DFT results

Calculations on Cs2PuBr6 in Fm-3m, #225 with r²SCAN+U yield a V_zz(Cs) of 0.48 ×10²¹ V/m², a η_Q(Cs) of 0.00, an abs(C_Q) for Cs of 0.040 MHz, a max. NQR freq. (Cs) of 0.009 MHz, a V_zz(Br) of 9.52 ×10²¹ V/m² and a η_Q(Br) of 0.13.
With r²SCAN, we obtain for La8NiCu2 in C2/m, #12 a 400–700 nm absorption cross section per volume of a sphere in water in the small-particle limit of 17 μm²/μm³ and a 700–1350 nm absorption cross section per volume of a sphere in water in the small-particle limit of 3.8 μm²/μm³.
With r²SCAN+rVV10, we obtain for Ca2As in Fm-3m, #225 a Ca 3d partial density of states at the Fermi level per eV per Ca atom of 0.45, an As 4s partial density of states at the Fermi level per eV per As atom of 0.023 and an As 4p partial density of states at the Fermi level per eV per As atom of 0.056.
With r²SCAN, we obtain for InHf2(PO4)3 in R-3c a bulk elastic modulus of 131 GPa.
With r²SCAN, we obtain for InGaTe3 in Cc, #9 a bulk elastic modulus of 24 GPa.
With r²SCAN, we obtain for Ba5SnGe2 in I4/mcm, #140 a number of electrons in occupied 4s states per Ge atom of 1.7, an E_F-referenced center of mass of the occupied Ge 4s partial DOS of -7.59 eV, a number of electrons in occupied 4p states per Ge atom of 4.0 and an E_F-referenced center of mass of the occupied Ge 4p partial DOS of -1.41 eV.
Calculations on Ta4AuSiC2 in P-6m2, #187 with r²SCAN yield a real part of the relative permittivity at 633 nm of -0.46 and an ε_2 at 633 nm of 19.
Calculations on Ca5Ag3 in P6_3/mcm, #193 with r²SCAN yield a L* value of 91, a CIELAB red-green coordinate a* of 0.00, a b* value of 7 and a chroma in the CIE L*a*b* colour space of 7.
Calculations on electrons in the conduction band of Cu2HfSeS2 in C2/m, #12 with HSE06 with spin–orbit coupling yield a thermopower at 300 K for a doping level of 1e+18 cm⁻³ of -486 μV K⁻¹, a thermopower at 300 K for a doping level of 1e+19 cm⁻³ of -291 μV K⁻¹, a thermopower at 300 K for a doping level of 1e+20 cm⁻³ of -123 μV K⁻¹ and a thermopower at 300 K for a doping level of 1e+21 cm⁻³ of -21 μV K⁻¹.
With r²SCAN+rVV10, we obtain for Y2In in P63/mmc an E_f of -0.51 eV/atom.
With r²SCAN, we obtain for Ca2Ni3PdSn4 in P-4m2, #115 an unscreened free-carrier plasma energy ħω_p of 4.79 eV, a smallest principal Drude plasma energy ħω_p of 3.74 eV, a lowest plasmon energy of 13.68 eV, a Q_LSP (−ε′/ε″) at 633 nm of 0.70, a solar absorptance of an opaque sample of 36 % and a visible light transmission (VLT) through a 10 nm film of 41 %.
Calculations on a-Hf0.72La0.17Ti0.11O1.915 with r²SCAN (remark: a learned potential made the glass) yield a dielectric constant κ (static) of 21.924.
With HSE06 with spin–orbit coupling, we obtain for BaSn3Te4 in Cmmm, #65 a Seebeck coefficient S_a of the undoped material at 300 K of -173 μV K⁻¹, a Seebeck coefficient S_a of the undoped material at 600 K of -57 μV K⁻¹, a Seebeck coefficient S_a of the undoped material at 900 K of -94 μV K⁻¹, a Seebeck tensor component S_bb at 300 K without doping of 24 μV K⁻¹, a Seebeck tensor component S_bb at 600 K without doping of -52 μV K⁻¹ and a Seebeck tensor component S_bb at 900 K without doping of -138 μV K⁻¹.
With r²SCAN with HSE06 band edges, we obtain for an iron atom occupying a titanium lattice site (Fe_Ti) in tetragonal BaTiO3 in P4mm, #99 (remark: further charges may be stable; By its imaginary polar vibration the perfect crystal would distort at 0 K, and these numbers are for the undistorted form) a 0–0 transition energy for electron capture starting from charge state +1 of 2.03 eV, a classical ΔE_b for nonradiative electron capture at charge +1 of 0.32 eV and a PL band maximum ħω_max for radiative capture of a CBM electron in charge state +1 of 1.09 eV.
Calculations on the (010) facet of BaCrF5 in P2_12_12_1, #19 (F-terminated, with 2 F beneath, from the bulk band edges) with HSE06 yield a conduction band minimum below the vacuum level of 2.28 eV.
Calculations on Ruddlesden-Popper Sr2TiO4 in I4/mmm, #139 with r²SCAN+rVV10 yield a computed direct band gap of 2.59 eV.
Calculations on the (11-21) facet of HoPtAu in P-62m, #189 (differently terminated) with r²SCAN yield a surface energy σ of 1.23 J/m².
Calculations on BaAt3 in P2_1/m, #11 with r²SCAN+rVV10 yield a minimum At–At interatomic distance of 3.34 angstrom and a minimum Ba–At interatomic distance of 3.59 angstrom.
Calculations on Bi3AsTe3 in P2_1/m, #11 with r²SCAN with spin–orbit coupling (remark: The undoped crystal's own electrons and holes change the coefficient by 10 μV/K or more up to 10²⁰ per cm³ at 300 K, up to 10²¹ at 600 K and up to 10²¹ at 900 K, and the second set's often at heavier doping and lower temperature too. Those values, of which some even have their sign reversed, hang on the overlap, and on giving electrons and holes the same relaxation time. r2SCAN can close a real gap. HSE06 gives these bands no gap) yield a Seebeck coefficient S of the undoped material in its most conductive direction at 300 K of -51 μV K⁻¹, a Seebeck coefficient S of the undoped material in its most conductive direction at 600 K of -79 μV K⁻¹, a Seebeck coefficient S of the undoped material in its most conductive direction at 900 K of -89 μV K⁻¹, a Seebeck coeff. (intrinsic, 2nd most conductive direction, 300 K) of -57 μV K⁻¹, a Seebeck coeff. (intrinsic, 2nd most conductive direction, 600 K) of -112 μV K⁻¹ and a Seebeck coeff. (intrinsic, 2nd most conductive direction, 900 K) of -129 μV K⁻¹.
With r²SCAN with HSE06 band edges, we obtain for a sulfur atom occupying a chlorine lattice site (S_Cl) in UO2Cl2 in Pnma, #62 an emission FWHM at 300 K for hole capture in charge state -1 of 0.48 eV.
Calculations on KCuFeS2 in I-4m2, #119 with r²SCAN yield a ΔE_hull of 50 meV atom⁻¹, a cohesive energy per atom of 3.85 eV/atom and a volumetric mass density of 3.73 g cm⁻³.
With r²SCAN+rVV10, we obtain for a gold(100)/zinc monoarsenide (001) junction, coincidence cell 4 a shortest interatomic distance across the interface of 2.52 angstrom and an interface dipole barrier of 0.577 eV.
Calculations on Na3PuSb2Te6 in C2/m with r²SCAN+rVV10 yield a ΔE_hull of 5 meV atom⁻¹, a cohesive energy per atom of 3.11 eV/atom, a volumetric mass density of 5.78 g cm⁻³ and a DFT+SOC formation energy of -0.788 eV/atom.
Calculations on the (10-11) facet of BaSn3 in P6_3/mmc, #194 (terminated by 2 Sn, with Ba beneath) with r²SCAN yield a mean in-plane tensile surface stress of 0.6 N/m.